First-principles data

DFT (r2SCAN) gives Cd2Zn3Al (space group R-3m) a volume of the conventional unit cell (hexagonal axes, 18 atoms) of 316.6 Å³ and a volume per atom of 17.59 Å³. PBE+D3(BJ) gives ReSSe (space group P-3m1) a cell volume V (6 atoms) of 107.0 Å³. DFT (r2SCAN) gives ScRuAl (space group Cmcm) a unit cell volume (Z = 8) of 396.7 Å³. GFN1-xTB (tight binding) predicts that Ga6NP3As2 (space group Pm) has a unit cell volume (Z = 1) of 254.8 Å³. DFT (r2SCAN) predicts that SrVZnF6 (space group P312) has a cell volume V (Z = 1) of 130.2 Å³. r2SCAN+rVV10 gives CaAuPdGe2 (space group I-4m2) a unit-cell volume (Z = 2) of 192.9 Å³. DFT (PBEsol) gives Pd2AuAg (space group Pmm2) a cell volume (Z = 1) of 62.51 Å³ and a volume per atom of 15.63 Å³. DFT (r2SCAN) gives CuTeSe (space group P3m1) a volume of the conventional unit cell (3 atoms) of 62.67 Å³. r2SCAN+rVV10 gives WTaS4 (space group P-6m2) a unit cell volume of 112.9 Å³ and a number of formula units Z of 1. DFT (r2SCAN) predicts that K2PdF6 (space group Fm-3m) has a volume of the conventional unit cell of 548.7 Å³, a number of atoms in the cell of 36 and a volume per atom of 15.24 Å³. DFT (r2SCAN) gives LiCuSbO4 (space group P2/c) a unit cell volume of 158.9 Å³ and a number of formula units Z of 2. DFT (PBEsol) predicts that Au2In3 (space group C2/m) has a cell volume V of 229.1 Å³, a number of formula units Z of 2 and a volume per atom of 22.91 Å³. DFT (r2SCAN) predicts that KO (space group Cmce) has a unit cell volume of 300.6 Å³ and a number of atoms in the cell of 16. PET-OMAD-S (machine-learned potential) gives akimotoite (MgSiO3) (space group R-3) a unit cell volume (hexagonal axes) of 265.5 Å³, a number of atoms in the cell of 30 and a volume per atom of 8.849 Å³. DFT (PBE) predicts that TiS2 (space group Pa-3) has a volume of the unit cell (Z = 4) of 217.0 Å³. DFT (LDA) gives TiTaSi (space group P4/nmm) a volume of the unit cell of 95.47 Å³ and a number of formula units Z of 2. DFT (PBEsol) gives MnFeCoNi9 (space group P4mm) a volume of the unit cell of 127.4 Å³ and a number of formula units Z of 1. DFT (PBE) gives In3Al2PSb4 (space group R3m) a unit-cell volume (hexagonal axes) of 953.8 Å³ and a number of atoms in the cell of 30. r2SCAN+rVV10 gives Cs2TaSBr5 (space group I4mm) a unit cell volume (18 atoms) of 598.1 Å³ and a volume per atom of 33.23 Å³. DFT (PBEsol) predicts that ordered Ba1.5Sr0.5Si (space group P21/m) has a cell volume V (12 atoms) of 423.2 Å³. AM05+U predicts that TiSi2O6 (space group C2) has a unit-cell volume (Z = 2) of 277.5 Å³. DFT (r2SCAN) predicts that AgPS3 (space group C2/m) has a volume of the conventional unit cell of 445.2 Å³ and a number of atoms in the cell of 20. DFT (LDA) gives CsCl-type FeSi a unit cell volume of 19.88 Å³ and a number of atoms in the cell of 2. r2SCAN+U+rVV10 gives elpasolite Cs2NaFeCl6 a unit cell volume of 1082 Å³ and a number of formula units Z of 4. DFT (r2SCAN) gives Sr2AlNbO6 (space group P4/mmm) a cell volume V of 120.5 Å³, a number of atoms in the cell of 10 and a volume per atom of 12.05 Å³. r2SCAN+rVV10 predicts that TlPbBr3 (space group Cmcm) has a volume of the unit cell (20 atoms) of 678.4 Å³ and a volume per atom of 33.92 Å³. DFT (PBE) gives LaScTa2O8 (space group I-4) a cell volume of 306.9 Å³ and a number of atoms in the cell of 24. DFT (r2SCAN) gives Li4H (space group Pm-3m) a unit cell volume of 75.55 Å³, a number of formula units Z of 1 and a volume per atom of 15.11 Å³. DFT (r2SCAN) gives Ba4Hf3PbO12 (space group P4/mmm) a volume of the unit cell of 296.9 Å³ and a number of formula units Z of 1. DFT (LDA) gives In5GaAs4N2 (space group P1) a unit cell volume of 263.2 Å³ and a number of formula units Z of 1. DFT (r2SCAN) gives Li2(OH)Cl (space group Pnma) a unit cell volume (Z = 4) of 294.2 Å³. r2SCAN+rVV10 predicts that Cs5C6 (space group C2221) has a cell volume of 1925 Å³ and a number of atoms in the cell of 44.